Simulation summary

Q: What does r²SCAN give for Ga2 Ni1 Pd1 Ti2 (P-6m2, #187) (at 12 GPa)?
A: The lowest zone-center optical phonon frequency (negative if imaginary) is 77.66 1/cm.

Task: estimate the PET-MAD-S 1.6 (machine-learned potential) result for As1 In6 P5 (C222, #21).
Answer: lowest zone-center optical phonon frequency (negative if imaginary) 60.41 1/cm, κl,avg (300 K) 36.24 W m⁻¹ K⁻¹ and isotopically pure lattice thermal conductivity κ_pure at room temperature, averaged over x, y and z 36.39 W m⁻¹ K⁻¹

Q: What does HSE give for LuAl2Si2 (P-3m1) (+1.6% biaxial strain in the (0001) plane)?
A: The lowest zone-center optical phonon frequency (negative if imaginary) is 148.8 1/cm.

Task: estimate the r²SCAN result for beta-ZrSi (Cmcm, #63) (+2% biaxial strain parallel to (010)).
Answer: lowest zone-center optical phonon frequency (negative if imaginary) 144.2 1/cm

Q: What does GFN1-xTB (tight binding) give for As4 Ga4 In1 N1 (R3m, #160)?
A: The lowest zone-center optical phonon frequency (negative if imaginary) is 27.43 1/cm.

Q: What does PET-OMAD-S (machine-learned potential) give for wurtzite InP (P63mc) (+1.5% shear strain between [11-20] and [0001])?
A: The lowest zone-center optical phonon frequency (negative if imaginary) is 52.60 1/cm.

Q: What does MACE-MPA-0 (machine-learned potential) give for C1 N2 Zn1 (I-42d, #122) (at 4 GPa)?
A: The lowest zone-center optical phonon frequency (negative if imaginary) is 48.40 1/cm.

Task: estimate the GGA-PBEsol result for Cr7 Mo1 (I4/mmm, #139).
Answer: lowest zone-center optical phonon frequency (negative if imaginary) 173.8 1/cm